According to DFT-r2SCAN, strontium iridium gallium germanide (SrIr4Ga2Ge4) (space group #121) has a conventional cell volume of 399.1 Å³, a number of atoms in the cell of 22 and a volume per atom of 18.14 Å³.
At the r2SCAN+rVV10 level, NaAsS2 (space group #6) shows a volume of the unit cell of 87.92 Å³, a number of formula units Z of 1 and a volume per atom of 21.98 Å³.
According to DFT-HSE06, titanium selenide (TiSe) (space group #62) has a conventional cell volume (Z = 4) of 137.6 Å³ and a volume per atom of 17.19 Å³.
At the DFT (LDA) level, TaSiC2 (space group P3m1) shows a unit-cell volume of 48.08 Å³ and a number of formula units Z of 1.
According to DFT-PBEsol, AgCu6In (space group P-6m2) has a volume of the unit cell (Z = 1) of 105.5 Å³.
At the DFT-PBEsol level, lithium strontium iridium oxide (LiSr3IrO6) (space group #167) shows a cell volume (hexagonal axes, 66 atoms) of 882.5 Å³.
At the MACE-MPA-0 (machine-learned potential) level, LiSc2Ni (space group P4/mmm) shows a volume of the conventional unit cell (Z = 1) of 75.94 Å³.
According to DFT-r2SCAN, strontium hafnium tin oxide (Sr2HfSnO6) (space group #123) has a unit cell volume of 136.5 Å³, a number of atoms in the cell of 10 and a volume per atom of 13.65 Å³.
According to DFT-r2SCAN, tin oxide (Sn2O3) (space group #14) has a volume of the unit cell of 307.6 Å³ and a number of formula units Z of 4.
According to rev-vdW-DF2, ordered InBr0.5Cl0.5 (space group #6) has a conventional cell volume (4 atoms) of 123.1 Å³.
At the PET-OMat-S (machine-learned potential) level, MnNi2Sb (space group P42/mmc) (remark: not the ground state) shows a volume of the conventional unit cell of 230.2 Å³, a number of atoms in the cell of 16 and a volume per atom of 14.39 Å³.
According to DFT-r2SCAN, CsClF6 (space group #166) (remark: doubtful: two programs disagree under PBEsol) has a unit-cell volume (hexagonal axes) of 430.4 Å³ and a number of formula units Z of 3.
According to DFT-r2SCAN, scandium lead tantalum oxide (ScPb2TaO6) (space group #87) has a unit cell volume of 268.2 Å³, a number of formula units Z of 2 and a volume per atom of 13.41 Å³.
According to DFT-r2SCAN, Ag6TeO6 (space group #148) has a volume of the conventional unit cell (hexagonal axes, 39 atoms) of 557.4 Å³ and a volume per atom of 14.29 Å³.
At the DFT-HSE06 level, CaScCu2Si2 (space group P-3m1) shows a cell volume (Z = 1) of 107.1 Å³.
At the PET-OMAD-S (machine-learned potential) level, hafnium titanium germanide (HfTiGe2) (space group #51) shows a volume of the conventional unit cell of 135.8 Å³ and a number of formula units Z of 2.
At the DFT-r2SCAN level, Zr3AuO (space group Cmcm) shows a conventional cell volume of 350.0 Å³ and a number of formula units Z of 4.
At the GFN1-xTB (tight binding) level, W4Se7S (space group #8) shows a volume of the unit cell of 446.2 Å³ and a number of formula units Z of 2.
At the DFT-PBE level, niobium nitride (NbN) (space group #166) shows a volume of the unit cell (hexagonal axes, 24 atoms) of 261.1 Å³ and a volume per atom of 10.88 Å³.
At the DFT-r2SCAN level, strontium lead copper oxide (Sr2PbCu2O5) (space group #8) shows a cell volume V of 284.4 Å³ and a number of atoms in the cell of 20.
At the DFT-PBE level, barium lead ruthenium oxide (BaPbRu2O6) (space group #123) shows a unit cell volume of 129.9 Å³, a number of atoms in the cell of 10 and a volume per atom of 12.99 Å³.
At the BEEF-vdW level, intermetallic CaAu2Sn2 (space group #11) shows a unit cell volume (10 atoms) of 262.9 Å³ and a volume per atom of 26.29 Å³.
At the r2SCAN+rVV10 level, AsCl3 (space group #19) shows a unit cell volume of 437.9 Å³, a number of atoms in the cell of 16 and a volume per atom of 27.37 Å³.
According to MACE-MPA-0 (machine-learned potential), AlIn3SbP3 (space group #160) has a unit cell volume (hexagonal axes) of 649.9 Å³, a number of atoms in the cell of 24 and a volume per atom of 27.08 Å³.
At the SOGGA level, W3Mo3Al2C4 (space group P-3m1) shows a volume of the conventional unit cell of 146.6 Å³ and a number of atoms in the cell of 12.
According to BEEF-vdW, intermetallic Ni2Sn (space group #227) has a volume of the conventional unit cell (Z = 8) of 349.3 Å³.
At the DFT-r2SCAN level, europium magnesium hydride (Eu2MgH6) (space group #164) shows a volume of the conventional unit cell of 102.1 Å³ and a number of atoms in the cell of 9.
At the DFT-r2SCAN level, BaSiH6 (space group #166) shows a volume of the unit cell (hexagonal axes) of 267.8 Å³ and a number of atoms in the cell of 24.
At the optB88-vdW level, SnSi2O6 (space group C222) shows a volume of the unit cell (18 atoms) of 291.3 Å³ and a volume per atom of 16.18 Å³.
According to DFT-PBEsol, LuSi2TaO8 (space group #119) has a unit-cell volume (24 atoms) of 259.1 Å³ and a volume per atom of 10.79 Å³.
At the DFT-PBEsol level, ScNbO4 (space group P-4m2) shows a cell volume V of 62.42 Å³ and a number of atoms in the cell of 6.
At the DFT-PBEsol level, YSc4InN6 (space group Cm) shows a conventional cell volume of 286.3 Å³ and a number of atoms in the cell of 24.